First-principles data

Compound, Symmetry, Functional, Remark, Result
CuAl, Pm-3m, r2SCAN, -, magnetic moment 0.00 μB per formula unit
Fe3In, P6_3/mmc, WC, another spin order may be lower, net moment 6.79 μB/formula unit
LiPtSb, F-43m, PBEsol, -, net magnetic moment 0.00 μB per formula unit
Cd31ReTe24Se8, Cmm2, r2SCAN+rVV10, -, magnetic moment 5.00 μB/formula unit
SnAsS, P-3m1, r2SCAN+rVV10, -, total magnetic moment per formula unit 0.00 μB
BiFe2AlO6, R3, PBEsol+U, -, net moment per formula unit 0.00 μB
Co5Si, P-62m, vdW-DF-C09, another spin order may be lower, total spin moment per formula unit 5.73 μB
CoV3(PO4)4, P1, r2SCAN+U, -, total magnetic moment 2.00 μB/formula unit